DFT results

Within r²SCAN, ordered Ba1.5Sr1.5Ge2 [#38] is found to have a calculated E_gap of 0.00 eV.
ordered Ga0.5Al0.5N [#26] (ε_biax = -3% in the (001) plane) was studied in WC, where its calculated E_gap equals 3.17 eV.